SevenNet-l3i5 (machine-learned potential) gives tetragonal As1 Ge2 La1 Pt1 (I4mm, No. 107) (remark: doubtful: it relaxed to a cell whose proportions differ from the given one's by over 8%) a unit cell volume (10 atoms) of 213.7 Å³.